According to SOGGA, In1 Sn1 Zn4 Zr6 (space group I4/mmm) has a unit cell volume (24 atoms) of 451.1 Å³.
According to r2SCAN+rVV10, Te2 Tl1 Tm1 (space group R-3m) has a volume of the conventional unit cell (hexagonal axes, Z = 3) of 401.2 Å³.